Simulation summary

A Sr_Zn center in amorphous O-In-Ga-Zn (14.3 at.% In, 14.3 at.% Ga and 14.3 at.% Zn, balance O) (avg. over sites) was studied in HSE06 (remark: this method missed its lab check; a learned potential made the glass; only 1 of 6 sites gave a value), where its vertical trap level above the valence band edge for q = 0 → +1 equals -0.16 eV and its vertical charge transition level below the CBM, charge 0 to +1 equals 2.93 eV.
Mn on Si's site in amorphous Hf2Si2O5N2 (mean over sites) was studied in HSE06 (remark: this method missed its lab check in oxides; a learned potential made the glass), where its vertical trap level above the valence band edge for q = +1 → 0 equals 2.30 eV, its vertical trap level above the valence band edge for q = 0 → -1 equals 2.44 eV, its vertical charge transition level below the CBM, charge 0 to -1 equals 1.97 eV, its vertical trap level above the valence band edge for q = -1 → -2 equals 3.67 eV and its vertical charge transition level below the CBM, charge -1 to -2 equals 0.71 eV.
A Ge_Zr center in amorphous O-Zr (33.3 at.% Zr, balance O) (avg. over sites) was studied in HSE06 (remark: this method missed its lab check; a learned potential made the glass), where its vertical trap level above the valence band edge for q = -1 → 0 equals 1.71 eV, its vertical charge transition level below the CBM, charge -1 to 0 equals 3.49 eV, its vertical trap level above the valence band edge for q = -1 → -2 equals 4.35 eV, its vertical charge transition level below the CBM, charge -1 to -2 equals 0.86 eV, its vertical trap level above the valence band edge for q = -2 → -1 equals 1.37 eV and its vertical charge transition level below the CBM, charge -2 to -1 equals 3.83 eV.
A Gd_Y center in amorphous O-Y (40 at.% Y, balance O) (avg. over sites) was studied in HSE06 (remark: this method missed its lab check; a learned potential made the glass; only 1 of 6 sites gave a value), where its vertical trap level above the valence band edge for q = -1 → 0 equals 3.99 eV and its vertical charge transition level below the CBM, charge -1 to 0 equals 1.41 eV.